Calculated properties

* RhCu2Zn4 in Cmmm, no. 65: r2SCAN resistivity times mean free path along worst axis 14.6 ×10⁻¹⁶ Ω m²
* Ti8PtSn2 in C2/m, no. 12: r2SCAN resistivity times mean free path along worst axis 30.1 ×10⁻¹⁶ Ω m²